Simulation summary

[r2SCAN+rVV10] tetragonal CuInSe2 (110)/tetragonal InGaP2 (112) [zincblende (110)] interface, fit 2 (remark: not checked against measurements): valence band discontinuity ΔEv (positive if higher in CuInSe2) = 0.45 eV, conduction band discontinuity ΔEc (positive if higher in CuInSe2) = -0.92 eV